Simulation summary

## SnGa4 [C2/m]
r²SCAN results
cell volume (10 atoms): 212.2 Å³

## TlMg4Sb2As [P4/mmm]
r²SCAN results
cell volume: 222.8 Å³
number of atoms in the cell: 8
volume per atom: 27.85 Å³

## Pt8Ge5As3Se8 [P1]
r²SCAN results
cell volume: 453.1 Å³
number of formula units Z: 1

## LaOBr [P4/nmm]
r²SCAN results
cell volume: 131.0 Å³
number of atoms in the cell: 6
volume per atom: 21.83 Å³

## GeSc2Te3S [Imm2]
LDA results
cell volume (14 atoms): 355.7 Å³

## SbB7N8 [Amm2]
rev-vdW-DF2 results
cell volume: 323.1 Å³
number of formula units Z: 2

## Ag2BaS2 [P-3m1]
GGA-PBEsol results
cell volume (Z = 1): 114.1 Å³

## Zn3CuNb2 [P63/mmc]
GGA-PBEsol results
cell volume: 169.9 Å³
number of formula units Z: 2

## MgSr2BaAs2O [I4mm]
r²SCAN results
cell volume (Z = 2): 374.6 Å³
volume per atom: 26.76 Å³

## C19H17NO2 [P-1]
r2SCAN+rVV10 results
cell volume: 675.5 Å³
number of atoms in the cell: 78

## TaBiC2 [P63mc]
PBE+D3(BJ) results
cell volume (8 atoms): 148.8 Å³
volume per atom: 18.60 Å³

## AlIn [P4/mmm]
r²SCAN results
cell volume: 42.57 Å³
number of atoms in the cell: 2

## SnSrTi2O6 [P4/mmm]
MACE-MPA-0+D3(BJ) (machine-learned potential) results
cell volume: 120.8 Å³
number of formula units Z: 1

## YCaKF6 [P-6]
r²SCAN results
cell volume: 118.4 Å³
number of atoms in the cell: 9

## Sn2Ge3SeTe4 [Cm]
GGA-PBE results
cell volume: 606.2 Å³
number of atoms in the cell: 20

## CuCoHfSi2 [I-4m2]
r2SCAN+rVV10 results
cell volume (Z = 2): 134.3 Å³

## GaTlSTe [P3m1]
LDA results
cell volume (Z = 2): 221.1 Å³
volume per atom: 27.64 Å³

## Sn3S2Se [Immm]
PET-OMAD-S (machine-learned potential) results
cell volume (12 atoms): 294.0 Å³

## Gd3Pd2 [P21/c]
r²SCAN results
cell volume: 245.2 Å³
number of formula units Z: 2
volume per atom: 24.52 Å³

## Ge4TeSe3 [Pmn21]
r2SCAN+rVV10 results
cell volume (16 atoms): 386.7 Å³
volume per atom: 24.17 Å³

## Sn3Pb3SeS5 [Cm]
MACE-MPA-0 (machine-learned potential) results
cell volume: 668.6 Å³
number of atoms in the cell: 24

## PbSiO4 [F-43m]
GGA-PBEsol results
cell volume (24 atoms): 581.2 Å³

## Zr2YKO6 [P4/mmm]
r²SCAN results
cell volume (Z = 1): 137.5 Å³

## tetragonal TiSrO3
SevenNet-l3i5+D3(BJ) (machine-learned potential) results
cell volume: 239.9 Å³
number of atoms in the cell: 20